| Compound | Symmetry | Case | Theory | Result |
|---|---|---|---|---|
| LuHgPb | P6$_3$/mmc | - | MACE-MPA-0 (machine-learned potential) | lowest optical phonon at the zone centre (negative if imaginary) -36.56 cm⁻¹ |
| Y$_6$Ge$_2$Se$_3$S | P$\bar{1}$ | neutral Y vacancy defect (Vac$_{Y}$) (next to 2 Ge, 1 S and 3 Se), supercell size: 36 atoms | hybrid DFT (HSE06) | density of states within about 0.4 eV of the Fermi level 0.200 states/eV per atom |
| Ba$_4$Sb$_2$O | I4mm | - | SCAN | theoretical band gap 0.94 eV |
| Ag(C$_4$H$_4$N$_2$)(NO$_2$) | C2/c | - | r2SCAN and r2SCAN+rVV10 | static permittivity 5.3 |
| ZnGaAsS | R3m | - | DFT (r2SCAN) | rms displacement along one axis at 298 K (Zn) 0.105 Å; rms displacement along one axis at 298 K (Ga) 0.091 Å; rms displacement along one axis at 298 K (As) 0.086 Å; rms displacement along one axis at 298 K (S) 0.089 Å |
| C$_{13}$H$_{12}$ClNO | P2$_1$ | - | r2SCAN+rVV10 | distance to the next valence band 0.00 eV |
| Rb$_2$VPoSe$_2$ | C2/m | - | r2SCAN+rVV10 | distance to the next valence band of its spin 0.00 eV |
| NaInSn$_2$ | P2$_1$2$_1$2$_1$ | - | r2SCANh | theoretical least direct gap 0.95 eV; density 5.25 g/cm³; energy above competing phases 1 meV/atom |